First-principles data

1. tetragonal B₂NP (space group P-4m2, #115), (110)-plane biaxial strain: -3%: GFN1-xTB (tight binding) computed band gap Eg 2.41 eV
2. tetragonal K₅AuI₄ (space group I4/mmm, #139): HSE06 hybrid DFT computed band gap Eg 3.49 eV